DFT (r2SCAN) gives GaGeSn8 (I-4, tetragonal) a net magnetic moment of 0.00 μB per formula unit.
WC predicts that CoFeNiPt (Pmmm, orthorhombic) has a magnetic moment of 5.55 μB/formula unit.
DFT (r2SCAN) gives Ba5O15V4Zr (P1, triclinic) (remark: another spin order may be lower) a net moment of 4.0 μB/formula unit.
DFT (r2SCAN) predicts that AlCuGaNi (F-43m, cubic) has a total spin moment of 0.00 μB/formula unit.